PBEsol+DMFT at 600 K with a fixed double counting gives the technetium manganese boride TcMn2B [Pnma, orthorhombic] (double counting: fixed, bands: pbesol, kelvin: 600) a magnetic-ion character at the poorer band edge in DMFT, set to 0 if gapless or if a wide band determines the gap of 0.00 %.
PBEsol+DMFT at 600 K with a fixed double counting gives the niobium nickel arsenide NbNiAs [Pnma, orthorhombic] a magnetic-ion character at the poorer band edge in DMFT, set to 0 if gapless or if a wide band determines the gap of 0.00 %.
PBEsol+DMFT at 600 K predicts that the vanadium oxide V3O4 [I4_1md, tetragonal] (double counting: following, kelvin: 600) has a magnetic-ion character at the poorer band edge in DMFT, set to 0 if gapless or if a wide band determines the gap of 0.00 %.
r²SCAN+DMFT at 600 K with U = 5.1 eV and a fixed double counting gives the manganese palladium hydride MnPd4H [Cmmm, orthorhombic] (u: 5.1, double counting: fixed, bands: r2scan, kelvin: 600) a magnetic-ion character at the poorer band edge in DMFT, set to 0 if gapless or if a wide band determines the gap of 0.00 %.